{"compound": "VP4 (vanadium tetraphosphide)", "space_group": "C2/c, No. 15", "system": "C(i)", "method": "r²SCAN", "volume change on inserting one C atom [Å^3]": 0.5, "change in total magnetic moment of the cell on adding one C atom [Bohr magnetons]": 0.00}
{"compound": "MnCuAs", "space_group": "Pnma", "system": "interstitial C", "method": "r²SCAN", "volume change on inserting one C atom [Å^3]": 14.3, "change in total magnetic moment of the cell on adding one C atom [Bohr magnetons]": 0.29}